Calculated properties

compound	space group	functional	result
GdHg2	P6/mmm, hexagonal	r²SCAN	volume of the unit cell 72.36 Å³; number of formula units Z 1
Cd3Rh2	P-3m1, trigonal	GGA-PBEsol	volume of the unit cell (5 atoms) 92.65 Å³
HfSi2Ti	Pmn21, orthorhombic	GGA-PBE	volume of the unit cell (8 atoms) 128.3 Å³
barium metaniobate	P-3c1, trigonal	r²SCAN	volume of the unit cell 281.7 Å³; number of formula units Z 2; volume per atom 15.65 Å³
lead sulfide	Amm2, orthorhombic	LDA	volume of the unit cell 324.4 Å³; number of formula units Z 6
O12SnV4	C2/c, monoclinic	r²SCAN+rVV10	volume of the unit cell (Z = 4) 798.3 Å³
Co2CrSi2V	P21/m, monoclinic	r²SCAN	volume of the unit cell 143.8 Å³; number of formula units Z 2
InSb3Se2Te4	Cm	GGA-PBEsol	volume of the unit cell (20 atoms) 593.8 Å³
BeHgS5Zn3	R3m, rhombohedral	SG4	volume of the unit cell (hexagonal axes, Z = 3) 578.2 Å³
FeGeMn4	C2/m, monoclinic	r²SCAN	volume of the unit cell (Z = 2) 160.8 Å³
Ti2AlB6	R-3m	LDA	volume of the unit cell (hexagonal axes) 220.6 Å³; number of atoms in the cell 27; volume per atom 8.172 Å³
HfMn2As2	I4/mmm	PET-OMat-S (machine-learned potential)	volume of the unit cell 150.3 Å³; number of formula units Z 2
Mo	Im-3m	LDA	volume of the unit cell 30.25 Å³; number of atoms in the cell 2
HfSe10Zr4	R-3m, rhombohedral	MACE-MPA-0 (machine-learned potential)	volume of the unit cell (hexagonal axes, 45 atoms) 1065 Å³; volume per atom 23.66 Å³
As3SbSn2Zn2	C2, monoclinic	HSE06	volume of the unit cell 430.6 Å³; number of formula units Z 2
C2SiW	P-4m2, tetragonal	r²SCAN	volume of the unit cell (Z = 1) 47.29 Å³
Hf2TaSe4Te2	C2/m	rVV10	volume of the unit cell (Z = 2) 485.0 Å³; volume per atom 26.95 Å³
CoCsO2	I4122, tetragonal	r²SCAN+U	volume of the unit cell (16 atoms) 300.0 Å³; volume per atom 18.75 Å³
Pb2Zr3O8	C2/m	GGA-PBEsol	volume of the unit cell (26 atoms) 406.1 Å³
Hg4S3Te	Amm2, orthorhombic	r²SCAN	volume of the unit cell 452.8 Å³; number of atoms in the cell 16; volume per atom 28.30 Å³
CMoSiZr	R3m, rhombohedral	GGA-PBEsol	volume of the unit cell (hexagonal axes, Z = 3) 170.3 Å³; volume per atom 14.19 Å³
Bi4S12Si3	I-43d, cubic	r²SCAN+rVV10	volume of the unit cell (Z = 4) 1867 Å³; volume per atom 24.57 Å³
AuInSc2	P4/mmm, tetragonal	HISS	volume of the unit cell (Z = 1) 83.94 Å³; volume per atom 20.98 Å³
Rb3VO(CO3)(O2)2	Cm	r²SCAN+rVV10	volume of the unit cell (Z = 2) 417.3 Å³